We ran DFT-r2SCAN on monoclinic ScSeS [C2/m, monoclinic] (at a temperature of 600 K) and found that its 50% quantile of the κL-weighted phonon frequency distribution is 60 cm-1 and its 90% quantile of the κL-weighted phonon frequency distribution is 169 cm-1.
We ran r2SCAN+U on FeTi4(PO4)6 [P-1] (at 600 K) and found that its 50% quantile of the κL-weighted phonon frequency distribution is 74 cm-1 and its 90% quantile of the κL-weighted phonon frequency distribution is 394 cm-1.
When tetragonal CsMnAs [P4/nmm, tetragonal] (at a temperature of 300 K) is calculated with r2SCAN+rVV10, the 50% quantile of the κL-weighted phonon frequency distribution is 43 cm-1 and the 90% quantile of the κL-weighted phonon frequency distribution is 109 cm-1.
We ran DFT-r2SCAN on TiRu3O8 [Immm] (at 300 K) and found that its 50% quantile of the κL-weighted phonon frequency distribution is 89 cm-1 and its 90% quantile of the κL-weighted phonon frequency distribution is 217 cm-1.
We ran DFT-r2SCAN on orthorhombic Cs3AuGe4 [Pmmn, orthorhombic] (at a temperature of 300 K) and found that its 50% quantile of the κL-weighted phonon frequency distribution is 20 cm-1 and its 90% quantile of the κL-weighted phonon frequency distribution is 51 cm-1.
We ran r2SCAN+rVV10 on PaS2I [Pmmn] (at 300 K) and found that its 50% quantile of the κL-weighted phonon frequency distribution is 45 cm-1 and its 90% quantile of the κL-weighted phonon frequency distribution is 119 cm-1.
When RuAsTe [P21/c] (at 300 K) is calculated with DFT-r2SCAN, the 50% quantile of the κL-weighted phonon frequency distribution is 78 cm-1 and the 90% quantile of the κL-weighted phonon frequency distribution is 162 cm-1.
We ran r2SCAN+rVV10 on trigonal Ni3P2Se8 [P-3m1, trigonal] (at a temperature of 600 K) and found that its 50% quantile of the κL-weighted phonon frequency distribution is 27 cm-1 and its 90% quantile of the κL-weighted phonon frequency distribution is 101 cm-1.
We ran DFT-r2SCAN on orthorhombic CuAlTeSe [I2_12_12_1, orthorhombic] (at a temperature of 300 K) and found that its 50% quantile of the κL-weighted phonon frequency distribution is 30 cm-1 and its 90% quantile of the κL-weighted phonon frequency distribution is 66 cm-1.
When monoclinic ErMoO4Cl [C2/m, monoclinic] (at a temperature of 300 K) is calculated with DFT-r2SCAN, the 50% quantile of the κL-weighted phonon frequency distribution is 48 cm-1 and the 90% quantile of the κL-weighted phonon frequency distribution is 218 cm-1.
When rhombohedral MgPt(BO3)2 [R-3, rhombohedral] (at a temperature of 300 K) is calculated with DFT-r2SCAN, the 50% quantile of the κL-weighted phonon frequency distribution is 98 cm-1 and the 90% quantile of the κL-weighted phonon frequency distribution is 220 cm-1.
We ran r2SCAN+rVV10 on rhombohedral TlErSe2 [R-3m, rhombohedral] (at a temperature of 300 K) and found that its 50% quantile of the κL-weighted phonon frequency distribution is 38 cm-1 and its 90% quantile of the κL-weighted phonon frequency distribution is 144 cm-1.
We ran DFT-r2SCAN on rhombohedral MgIn2N2 [R-3m, rhombohedral] (at a temperature of 300 K) and found that its 50% quantile of the κL-weighted phonon frequency distribution is 68 cm-1 and its 90% quantile of the κL-weighted phonon frequency distribution is 154 cm-1.
We ran DFT-r2SCAN on rhombohedral LaCr4Se8 [R-3m, rhombohedral] (at a temperature of 600 K) and found that its 50% quantile of the κL-weighted phonon frequency distribution is 40 cm-1 and its 90% quantile of the κL-weighted phonon frequency distribution is 92 cm-1.
We ran DFT-r2SCAN on trigonal Y2CF2 [P-3m1, trigonal] (at a temperature of 600 K) and found that its 50% quantile of the κL-weighted phonon frequency distribution is 91 cm-1 and its 90% quantile of the κL-weighted phonon frequency distribution is 249 cm-1.
When wurtzite BeSe [P63mc] (at 300 K) is calculated with DFT-r2SCAN, the 50% quantile of the κL-weighted phonon frequency distribution is 110 cm-1 and the 90% quantile of the κL-weighted phonon frequency distribution is 172 cm-1.
We ran DFT-r2SCAN on orthorhombic LaCuO3 [Ama2, orthorhombic] (at a temperature of 300 K) and found that its 50% quantile of the κL-weighted phonon frequency distribution is 55 cm-1 and its 90% quantile of the κL-weighted phonon frequency distribution is 139 cm-1.
When cubic cadmium selenide [F-43m, cubic] (at a temperature of 300 K) is calculated with r2SCAN+rVV10, the 50% quantile of the κL-weighted phonon frequency distribution is 30 cm-1 and the 90% quantile of the κL-weighted phonon frequency distribution is 61 cm-1.
When trigonal barium antimonate (BaSb2O6) [P-31m, trigonal] (at a temperature of 600 K) is calculated with DFT-r2SCAN, the 50% quantile of the κL-weighted phonon frequency distribution is 74 cm-1 and the 90% quantile of the κL-weighted phonon frequency distribution is 289 cm-1.
We ran DFT-r2SCAN on BaSrCuO3 [C2/m] (at 600 K) and found that its 50% quantile of the κL-weighted phonon frequency distribution is 56 cm-1 and its 90% quantile of the κL-weighted phonon frequency distribution is 218 cm-1.
We ran r2SCAN+U on triclinic Ca2Mo3O8 [P-1, triclinic] (at a temperature of 600 K) and found that its 50% quantile of the κL-weighted phonon frequency distribution is 70 cm-1 and its 90% quantile of the κL-weighted phonon frequency distribution is 206 cm-1.
When tetragonal pentaniobium trisilicide (Nb5Si3) [I4/mcm, tetragonal] (at a temperature of 300 K) is calculated with DFT-r2SCAN, the 50% quantile of the κL-weighted phonon frequency distribution is 93 cm-1 and the 90% quantile of the κL-weighted phonon frequency distribution is 148 cm-1.
When orthorhombic SrCa3S4 [Cmmm, orthorhombic] (at a temperature of 300 K) is calculated with DFT-r2SCAN, the 50% quantile of the κL-weighted phonon frequency distribution is 72 cm-1 and the 90% quantile of the κL-weighted phonon frequency distribution is 179 cm-1.
When monoclinic BaHfGe2O7 [C2, monoclinic] (at a temperature of 600 K) is calculated with DFT-r2SCAN, the 50% quantile of the κL-weighted phonon frequency distribution is 61 cm-1 and the 90% quantile of the κL-weighted phonon frequency distribution is 216 cm-1.